{"formula": "Rh4Si3P", "sg": "Pm, #6", "xc": "r²SCAN", "nearest-neighbour Rh–P distance [Å]": 2.34, "nearest-neighbour Rh–Si distance [Å]": 2.38}
{"formula": "beta-FeKSiO4", "xc": "r²SCAN+U", "nearest-neighbour Si–O distance [Å]": 1.62, "nearest-neighbour Fe–O distance [Å]": 1.85, "nearest-neighbour K–O distance [Å]": 2.94}
{"formula": "PuHg2O5", "sg": "C2/c, #15", "xc": "r²SCAN", "nearest-neighbour Pu–O distance [Å]": 1.79, "nearest-neighbour Hg–O distance [Å]": 2.04}
{"formula": "SnAg2La2", "sg": "Immm, #71", "xc": "r²SCAN", "first-neighbor distance r(Ag–Ag) [Å]": 2.76, "nearest-neighbour Ag–Sn distance [Å]": 2.91, "nearest-neighbour La–Ag distance [Å]": 3.25}
{"formula": "MgMnPt6", "sg": "P4/mmm", "xc": "r²SCAN", "nearest-neighbour Mn–Pt distance [Å]": 2.76, "first-neighbor distance r(Pt–Pt) [Å]": 2.76, "nearest-neighbour Mg–Pt distance [Å]": 2.77}
{"formula": "BiAg2La5", "sg": "I4/mcm, #140", "xc": "r²SCAN", "nearest-neighbour La–Ag distance [Å]": 3.20, "nearest-neighbour La–Bi distance [Å]": 3.42}
{"formula": "BaCeAgSe3", "sg": "Cmcm", "xc": "r²SCAN+rVV10", "nearest-neighbour Ag–Se distance [Å]": 2.63, "nearest-neighbour Ce–Se distance [Å]": 2.97, "nearest-neighbour Ba–Se distance [Å]": 3.23}
{"formula": "ZnRh9Co2", "sg": "P4/mmm, #123", "xc": "r²SCAN", "nearest-neighbour Co–Rh distance [Å]": 2.61, "first-neighbor distance r(Rh–Rh) [Å]": 2.64, "nearest-neighbour Rh–Zn distance [Å]": 2.66}